formula  symmetry  method  bulk modulus [GPa]
tetragonal SrAgTeCl  P4/nmm, #129  DFT-PBEsol  41